DFT results

With DFT-r2SCAN, we obtain for AuGeLa (P6_3mc, No. 186) (1 GPa) a volume change of -1.223 %.
Calculations on ordered Si0.5Ge0.5 (P-6m2, No. 187) ((10-10) plane strained biaxially by -2.4%) with DFT-PBEsol yield a cell volume per atom of 20.5 Å³/atom.
With DFT-PBEsol, we obtain for CSiTi (I-4m2, No. 119) a cell volume per atom of 11.5 Å³/atom.
With DFT-PBEsol, we obtain for Al3As2N (I-4m2, No. 119) (in the Ga3NAs2 lattice) an average nearest-neighbour interatomic distance of 2.238 angstrom and an average distance from the Al site to its first coordination shell of 2.238 angstrom.
With DFT-r2SCAN, we obtain for ReSbW (F-43m, No. 216) a formation energy from the elements of 0.32 eV/atom.
With DFT-r2SCAN, we obtain for rhombohedral titanous fluoride a mass density of 3.10 g cm⁻³, a ΔE vs. competing phases of -180 meV/atom and an E_coh of 5.48 eV/atom. In experiments on it, the density is 2.98 g/cm³ and the cohesive energy is 5.36 eV per atom (heats of formation).
Calculations on O3-NaO2Ti (R-3m, No. 166) with r2SCAN+U+rVV10 yield a net magnetic moment μ of 0.00 μ_B/atom.
Calculations on CaTeF6 (P1) with DFT-r2SCAN yield an orientation-averaged dn/dp of 20.37 10⁻³ per GPa, a largest longitudinal-mode acousto-optic figure of merit of 14.86 10⁻¹⁵ s³/kg and a maximum Brillouin figure of merit n⁷p²/(ρv) of 192.6 10⁻⁹ m² s/kg.
With r2SCAN+U, we obtain for NiFe2O4 (C2) a cell volume per atom of 10.5 Å³/atom.
Calculations on CdI2-type palladium ditelluride (-1.5% [11-20] uniaxial strain) with DFT-PBEsol yield a lattice constant a of 4.040 angstrom, a lattice constant c of 5.106 angstrom, a mass density of 8.405 g cm⁻³, an average nearest-neighbour interatomic distance of 2.692 angstrom, a minimum first-shell coordination distance d_min of Te of 2.692 angstrom and a d_max from Te to its first coordination shell of 2.696 angstrom. Experiment gives unstrained PdTe2 (Cd(OH)2 (C6) type, P-3m1) a density of 8.3 g/cm³ (single crystal, X-ray density). Experiment gives unstrained PdTe2 (merenskyite, P-3m1) a = 4.037, c = 5.132 Å.
With rigid-ion Morse (force field), we obtain for t-zirconium(IV) oxide (+1.2% [001] uniaxial strain) (remark: doubtful: this method may have relaxed the cell to another structure than the given one) a lowest q = 0 optical phonon frequency ν_opt (minus sign if imaginary) of 423.7 1/cm.
Calculations on germanium disulphide (P4_2/nmc, No. 137) with r2SCAN+rVV10 with independent particles and HSE06's gap yield an independent-particle electronic dielectric constant of 5.83, a spread in the absorption edge across light polarizations of 0.50 eV, a theoretical maximum solar cell efficiency for a film 500 nm thick of 9.7 % and an optical absorption coefficient α at 589 nm of 0.00 per μm.
With DFT-r2SCAN, we obtain for Ge3S2Te (Pnma, No. 62) (remark: without LO-TO splitting) a maximum zone-center phonon frequency (no LO-TO splitting) of 318 1/cm.
Calculations on CdFeO3 (R3, No. 146) with DFT-r2SCAN yield a net magnetic moment μ of 0.20 μ_B/atom.
With PBEsol+DMFT at 600 K, paramagnetic, we obtain for Mn4O7Y2 (C2/m, No. 12) (double counting: following, kelvin: 600) an Eg (DMFT, paramagnetic) of 3.6 eV, a largest long-lived local moment along one axis in paramagnetic DMFT of 4.8 Bohr magnetons and a maximum DMFT instantaneous local moment √⟨m_z²⟩ of 4.86 Bohr magnetons.
With r2SCAN+rVV10, we obtain for Mg3SiTe (P4/nmm) a net magnetic moment μ of 0.00 μ_B/atom.